Calculations on magnesium stannide (111) [Fm-3m]/Ba2ZnN2(001) [I4/mmm] with r2SCAN+rVV10 yield a work of separation of 1.20 J/m², a shortest distance across of 1.98 Å and an interface dipole of 2.08 eV. Calculations on Li3FeN2 (I-42d) with r²SCAN yield a bulk modulus of 104 GPa. With PBE+D3, we obtain for SrO2 (I4/mmm) a formation energy of -2.0 eV per atom. Measurements on it find a formation enthalpy of -153.2 kcal/mol (tetragonal, 298 K). Calculations on a chemically disordered alloy of PtxPd1−xTe2 (x = 0.25) (P-3m1) with r2SCAN+rVV10 yield a mixing energy of 1.3 meV/atom, an interaction parameter of 0.020 eV per shared site, a density of 8.61 g/cm³ and a volume above Vegard's law of 0.3 %. Calculations on MgIrPdAl (F-43m) with r²SCAN yield an interband ε2 (3 eV) of 9.4 and an interband ε2 (5 eV) of 6.2. With r2SCAN+rVV10, we obtain for 1L-ZrS2 on a titanium diselenide electrode a unrelaxed work of separation of 0.246 J/m², a spacing of 3.32 Å, a work function of the contact of 5.51 eV and a change of vacuum level on adding the sheet of 0.0246 eV. Calculations on YZrNi4Ga2 (P-6m2) with MACE-MPA-0 (machine-learned potential) yield a lowest optical phonon at the zone centre (negative if imaginary) of 88.69 cm⁻¹. With r²SCAN, we obtain for YZnPO (P4/nmm) an electrons per atom (filled shells, Y 4d) of 1.4, a band centre from the valence band top (filled shells, Y 4d) of -4.33 eV, an electrons per atom (filled shells, Zn 3d) of 10, a band centre from the valence band top (filled shells, Zn 3d) of -7.40 eV, an electrons per atom (filled shells, P 3p) of 4.5 and a band centre from the valence band top (filled shells, P 3p) of -2.69 eV. With r²SCAN, we obtain for CaFe2As2 (I4/mmm) a formation energy of -0.6 eV per atom. Calculations on MnInMoF6 (P-31c) (at a temperature of 300 K) with r2SCAN+U yield a cubic forces at classical thermal displacements percent of harmonic of 22, a four phonon percent of heat carrying phonons scattering of 30 and a tunnelling percent of conductivity of 38. With r²SCAN, we obtain for HfTa2WO10 (P4mm) ([110], [001] shear strain component = +3.6%) a lowest optical phonon at the zone centre (negative if imaginary) of -30.95 cm⁻¹. Calculations on InTiSe2 (R-3m) with r²SCAN yield a nearest neighbours (Ti–Se) of 2.55 Å and a nearest neighbours (In–Se) of 3.03 Å. Calculations on an I substitutional on Te (I(Te)) (site 3 of 3) in Sc5GeTe5 (P-1) (1/15 substitution) with HSEsol yield a density of states within about 0.4 eV of the Fermi level of 0.293 states/eV per atom. Calculations on BaHgS2 (Pmc21) with HSE yield a calculated band gap of 2.0 eV. With r²SCAN, we obtain for Y3Co6Al2 (Im-3m) a nearest neighbours (Co–Al) of 2.48 Å and a nearest neighbours (Y–Co) of 2.78 Å. With r²SCAN, we obtain for Mg4V2O9 (P-3c1) a mean phonon frequency (Mg) of 322 cm-1, a mean phonon frequency (V) of 336 cm-1 and a mean phonon frequency (O) of 457 cm-1. With HSE06+SOC, we obtain for free holes in half-Heusler VRuSb a highest power factor over relaxation time (300 K) of 26 ×10¹⁰ W/(m K² s), a highest power factor over relaxation time (600 K) of 73 ×10¹⁰ W/(m K² s) and a highest power factor over relaxation time (900 K) of 120 ×10¹⁰ W/(m K² s). Calculations on C14H10FNOS (P-1) with r2SCAN+rVV10 yield a field gradient Vzz (O) of 17.2 ×10²¹ V/m², a field gradient's asymmetry (O) of 0.66, a quadrupole coupling size (O) of 10.6 MHz, a highest NQR line (O) of 2.98 MHz, a field gradient Vzz (N) of -7.41 ×10²¹ V/m² and a field gradient's asymmetry (N) of 0.12. Calculations on BiSeBr (Pnma) with r2SCAN+rVV10 yield a field gradient Vzz (Br) of -17.5 ×10²¹ V/m², a field gradient's asymmetry (Br) of 0.42, a quadrupole coupling size (Br) of 130 MHz and a highest NQR line (Br) of 67.1 MHz. With r2SCAN+rVV10, we obtain for half-Heusler ScRhTe a volume of 20 Å³ per atom. With r2SCAN+rVV10, we obtain for CuAu-I ordered In0.5Ga0.5As (P-4m2) a vibrational free energy (50 K) of 30 meV/atom, a vibrational free energy (100 K) of 25 meV/atom, a vibrational free energy (200 K) of 4 meV/atom, a vibrational free energy (298 K) of -28 meV/atom, a vibrational free energy (600 K) of -167 meV/atom and a vibrational free energy (1000 K) of -412 meV/atom. With r2SCAN+rVV10 with HSE06 band edges, we obtain for F vacancy in TeOF2 (P21) (site 2a at 0.14 0.82 0.75, in the growth that favours it most) (remark: further charges may be stable) a formation energy with Fermi level in mid gap of 0.30 eV. With r2SCAN+rVV10, we obtain for SrTeO3·H2O (P21/c) a hole mass (at 9° from c) of 3.5 m_e, a hole mass (along b) of 6.3 m_e and a hole mass (at 9° from the normal to the bc plane) of 16 m_e. Calculations on Sr2AuP (R-3m) with GGA-PBEsol yield a volume of 30 Å³ per atom.